According to r2SCAN+rVV10, Ba5SiBi2 (Pnma) has a first-neighbor distance r(Ba–Si) of 3.23 Å and a first-neighbor distance r(Ba–Bi) of 3.60 Å.

According to r²SCAN, SrAu2In5 (#71) has a PDOS(EF) of strontium 4d orbitals per eV per atom of Sr of 0.26, a PDOS(EF) of gold 5d orbitals per eV per atom of Au of 0.079, a PDOS(EF) of indium 5s orbitals per eV per atom of In of 0.11 and a PDOS(EF) of indium 5p orbitals per eV per atom of In of 0.29.

At the GW (G0W0@HSE06) level, HgTl2PbCl4 (C2/m) (-2% biaxial strain in the (100) plane) shows a computed smallest direct gap of 3.981 eV.

According to r²SCAN, Pd2InO4 (I41/a) has an elastic constant C11 of 283 GPa, an elastic constant C12 of 130 GPa, an elastic constant C13 of 107 GPa, an elastic constant C33 of 241 GPa, an elastic constant C44 of 65.5 GPa and an elastic constant C66 of 69.0 GPa.

At the r²SCAN level, PdAuAl4 (#123) shows an imaginary part of the interband dielectric function at 0.5 eV of 59, an imaginary part of the interband dielectric function at 0.75 eV of 20, an imaginary part of the interband dielectric function at 1 eV of 9.4, an imaginary part of the interband dielectric function at 1.25 eV of 5.6, an imaginary part of the interband dielectric function at 1.5 eV of 3.4 and an imaginary part of the interband dielectric function at 2 eV of 1.7.

According to r²SCAN, Zr3TlS (#63) has a mean atomic volume of 21.2 Å³/atom.

According to WC, TiCoSi (#62) has a DOS near EF (about ±0.4 eV) of 0.761 states/eV per atom.

At the r²SCAN level, K2Tl2SnO6 (#12) shows a mean atomic volume of 16.4 Å³/atom.

At the r2SCAN with HSE06 band edges level, a H(i) center in zinc blende BeS (#216) (in the growth that favours it most) shows a defect formation energy E^f for a mid-gap Fermi level of 2.66 eV.

According to r²SCAN, Y4PSe3 (Cmmm) has a position of the reflectivity dip of 500 nm and a reflectance at the dip minimum of 10 %.

At the r²SCAN level, La2RhPd3As4 (P-4m2) shows an imaginary part of the interband dielectric function at 0.5 eV of 71, an imaginary part of the interband dielectric function at 0.75 eV of 54, an imaginary part of the interband dielectric function at 1 eV of 28, an imaginary part of the interband dielectric function at 1.25 eV of 20, an imaginary part of the interband dielectric function at 1.5 eV of 15 and an imaginary part of the interband dielectric function at 2 eV of 13.

At the r²SCAN level, KSO2Cl (P21) shows an occupation n_2p per O atom of 4.8 and a normalized first moment of the occupied O 2p projected density of states about the VBM of -3.26 eV.